DFT (r2SCAN) run on BaMgZn2In2 (space group P-3m1) finished: field gradient Vzz (Ba) = -2.11 ×10²¹ V/m², field gradient's asymmetry (Ba) = 0.00, quadrupole coupling size (Ba) = 12.0 MHz, highest NQR line (Ba) = 6.02 MHz, field gradient Vzz (Mg) = -0.02 ×10²¹ V/m², field gradient Vzz (Zn) = 4.09 ×10²¹ V/m²
DFT (r2SCAN) run on Sr3In2Sn3 (space group Cmcm) finished: field gradient Vzz (In) = -3.25 ×10²¹ V/m², field gradient's asymmetry (In) = 0.82, quadrupole coupling size (In) = 60.6 MHz, highest NQR line (In) = 9.53 MHz
r²SCAN+rVV10 run on CaSO4·2H2O gypsum finished: field gradient Vzz (Ca) = 1.45 ×10²¹ V/m², field gradient's asymmetry (Ca) = 0.94, quadrupole coupling size (Ca) = 1.43 MHz, highest NQR line (Ca) = 0.277 MHz, field gradient Vzz (S) = -0.19 ×10²¹ V/m², field gradient's asymmetry (S) = 0.99
DFT (r2SCAN) run on Mg5In4 (space group I4/mmm) finished: field gradient Vzz (In) = -2.90 ×10²¹ V/m², field gradient's asymmetry (In) = 0.76, quadrupole coupling size (In) = 54.1 MHz, highest NQR line (In) = 8.58 MHz
r²SCAN+rVV10 run on C2H18CdN2O12S2 (space group P-1) finished: field gradient Vzz (N) = 2.70 ×10²¹ V/m², field gradient's asymmetry (N) = 0.34, quadrupole coupling size (N) = 1.33 MHz, highest NQR line (N) = 1.11 MHz, field gradient Vzz (Cd) = 3.35 ×10²¹ V/m², field gradient's asymmetry (Cd) = 0.95
r²SCAN+rVV10 run on C26H24Cl2FeN8O10S2 (space group P-1) finished: field gradient Vzz (Cl) = 1.25 ×10²¹ V/m², field gradient's asymmetry (Cl) = 0.24, quadrupole coupling size (Cl) = 2.48 MHz, highest NQR line (Cl) = 1.25 MHz
DFT (r2SCAN) run on MoCo10B3 (space group Fm-3m) finished: field gradient Vzz (Mo) = 0.00 ×10²¹ V/m², field gradient Vzz (B) = 0.19 ×10²¹ V/m², field gradient's asymmetry (B) = 0.00, quadrupole coupling size (B) = 0.189 MHz, highest NQR line (B) = 0.094 MHz
DFT (r2SCAN) run on BaSrAmHfO6 (space group P-1) finished: field gradient Vzz (Ba) = -4.17 ×10²¹ V/m², field gradient's asymmetry (Ba) = 0.34, quadrupole coupling size (Ba) = 23.8 MHz, highest NQR line (Ba) = 12.1 MHz, field gradient Vzz (Sr) = -7.02 ×10²¹ V/m², field gradient's asymmetry (Sr) = 0.34